Computed values

When CoSc7Br12 (space group R-3) is calculated with r2SCAN+rVV10, the elastic tensor component C11 is 58.9 GPa, the elastic tensor component C12 is 16.3 GPa, the elastic tensor component C13 is 13.7 GPa, the elastic tensor component C33 is 59.7 GPa, the elastic tensor component C44 is 18.4 GPa and the elastic tensor component C14 is 2.6 GPa.

When Ti2CoIr9 (space group P4/mmm) is calculated with r2SCAN meta-GGA, the elastic tensor component C11 is 476 GPa, the elastic tensor component C12 is 241 GPa, the elastic tensor component C13 is 242 GPa, the elastic tensor component C33 is 478 GPa, the elastic tensor component C44 is 239 GPa and the elastic tensor component C66 is 242 GPa.

We ran r2SCAN meta-GGA on BaGaF5 (space group P21) and found that its elastic tensor component C46 is 4.5 GPa.

We ran r2SCAN meta-GGA on BaMo3O10 (space group P21/c) and found that its elastic tensor component C46 is -2.2 GPa.